Simulation summary

| Compound | Space group | Theory | Result |
|---|---|---|---|
| hexagonal InTa3S6 | P63/mcm | DFT-r2SCAN | shortest Ta–S distance 2.47 angstrom; shortest In–S distance 3.09 angstrom |
| orthorhombic CaZrF6 (calcium hexafluorozirconate) | Cmme | DFT-r2SCAN | shortest Zr–F distance 2.02 angstrom; shortest Ca–F distance 2.30 angstrom |
| monoclinic MgF2·2H2O | C2/m | r2SCAN+rVV10 | shortest O–H distance 0.98 angstrom; shortest H–F distance 1.73 angstrom; shortest Mg–F distance 1.98 angstrom |
| monoclinic KAgCd2Cl6 | C2/c | r2SCAN+rVV10 | shortest Cd–Cl distance 2.45 angstrom; shortest Ag–Cl distance 2.47 angstrom; shortest K–Cl distance 3.02 angstrom |
| cubic Y12Co6Pt | Im-3 | DFT-r2SCAN | nearest-neighbour Co–Co distance 2.16 angstrom; shortest Y–Co distance 2.71 angstrom; shortest Y–Pt distance 3.39 angstrom |
| trigonal AlThI | P-3m1 | r2SCAN+rVV10 | nearest-neighbour Al–Al distance 2.48 angstrom; shortest Al–Th distance 3.18 angstrom; shortest Th–I distance 3.29 angstrom |
| AgInZrSe3 | P21/m | r2SCAN+rVV10 | shortest Ag–Se distance 2.59 angstrom; shortest Zr–Se distance 2.66 angstrom; shortest In–Se distance 3.18 angstrom |
| LuCu4Al | Cmmm | DFT-r2SCAN | shortest Cu–Al distance 2.48 angstrom; shortest Lu–Cu distance 2.85 angstrom |
| triclinic C32H20Cl4F6N4NiS2 | P-1 | r2SCAN+rVV10 | shortest Ni–C distance 1.83 angstrom |
| orthorhombic K2SrCu(NO2)6 (potassium strontium hexanitrocuprate(II)) | Fmmm | r2SCAN+U | shortest N–O distance 1.24 angstrom; shortest Cu–N distance 2.04 angstrom; shortest Sr–O distance 2.69 angstrom; shortest K–O distance 3.03 angstrom |
| trigonal RbDySnCl6 | P312 | r2SCAN+rVV10 | shortest Dy–Cl distance 2.64 angstrom; shortest Sn–Cl distance 2.83 angstrom; shortest Rb–Cl distance 3.24 angstrom |
| tetragonal SrGeF4 | P4/nmm | r2SCAN+rVV10 | shortest Ge–F distance 1.86 angstrom; shortest Sr–F distance 2.47 angstrom |
| tetragonal La2AgSi2 | P4/mbm | DFT-r2SCAN | nearest-neighbour Si–Si distance 2.39 angstrom; shortest Ag–Si distance 2.97 angstrom; shortest La–Si distance 3.12 angstrom |
| CaNi5Ge2 | Immm | DFT-r2SCAN | shortest Ni–Ge distance 2.29 angstrom; shortest Ca–Ge distance 2.93 angstrom |
| hexagonal Mn4GeSiC2 | P-6m2 | DFT-r2SCAN | shortest Mn–C distance 1.98 angstrom; shortest Mn–Si distance 2.51 angstrom; shortest Mn–Ge distance 2.58 angstrom |
| trigonal Mn2SnCl6 | P-31m | r2SCAN+U+rVV10 | shortest Mn–Cl distance 2.53 angstrom; shortest Sn–Cl distance 2.84 angstrom |